LaPtAuAl5 in Imm2 / r2SCAN / electronic DOS at the Fermi energy: 0.28 per eV per atom
Rh3Sb2As2 in P2_1/c, #14 / r2SCAN / electronic DOS at the Fermi energy: 0.54 per eV per atom
Sc2PtZn3 in Fmmm, #69 / r2SCAN / electronic DOS at the Fermi energy: 0.46 per eV per atom
Ta2Nb4C3P3 in C2/c, #15 / r2SCAN / electronic DOS at the Fermi energy: 0.32 per eV per atom